When Na₂Mg(H₂P₂O₇)₂·4H₂O (P2₁/m) is calculated with r2SCAN+rVV10, the exfoliation energy without relaxing the layer is 73.4 meV/Å², the layer spacing in the crystal is 7.00 Å and the shortest contact between layers is 1.53 Å.